Computed values

Ti4CP2N (P-3m1); DFT-r2SCAN; 2p-projected electron count per N site in the occupied bands 4.2; DOS-weighted average of E − EF over occupied N 2p states -5.13 eV
Mn2FeCo3Si6 (C2/m); DFT (LDA); DOS near EF (about ±0.4 eV) 0.515 states/eV per atom
monolayer PbI2 on Ti2CCl2; r2SCAN+rVV10; unrelaxed work of separation W_sep 0.175 J/m2; out-of-plane spacing between the 2D layer and the electrode 3.53 Å; work function Φ of the contact 4.88 eV; ΔE_vac on adding the sheet 0.0260 eV
InZr3S6 (P2_1/m); DFT-r2SCAN; Bader volume averaged over In sites 23.5 Å³; Bader volume averaged over Zr sites 13.1 Å³; Bader volume averaged over S sites 25.6 Å³
Y2Fe2Al2C (C2/m); DFT-r2SCAN; bulk modulus B0 91 GPa
Sc2S3-type Yb2Se3; r2SCAN+rVV10; formation energy per atom -1.8 eV atom⁻¹; vs experiment: formation enthalpy = -965.7 kJ/mol (298 K, direct synthesis calorimetry)
cinnabar-type HgSe; r2SCAN and r2SCAN+rVV10; ε(0) 23; vs experiment: HgSe (phase not stated): static permittivity = 25.6 (298 K, at 10 kHz-1 MHz)
Ti2ZrC (C2/m); rev-vdW-DF2; wavenumber of the lowest-lying optical phonon at the Brillouin zone centre (negative if imaginary) 22.92 cm^-1
MnPaNpO6 (C2/c); r2SCAN+U; electron effective mass at 11° from [101] 8.0 m_e; electron effective mass at 10° from [10−1] 12 m_e; me*[010] 22 m_e
B20 CoSi, single gallium impurity atom; DFT-r2SCAN (remark: it replaces Si; with a chemical potential of -0.96 eV for the replaced atom); impurity solution energy relative to its pure element -0.15 eV
C8H10N2 (P2_1/c); r2SCAN+rVV10; splitting of the top two valence bands 0.07 eV
zincblende Ge0.5Si0.5, Cr_Si defect; r2SCAN with HSE06 band edges (remark: further charges may be stable); ZPL energy for hole capture by the -1 charge state 0.69 eV; reorganisation energy λ for hole capture by a centre of charge -1 0.13 eV; mean phonon energy Eph for capture of a hole by the -1 charge state 27 meV; lower limit of the Huang-Rhys parameter for hole capture at q = -1 4.6; classical hole capture barrier (q = -1) 0.63 eV; vertical emission energy for radiative hole capture by the -1 state 0.56 eV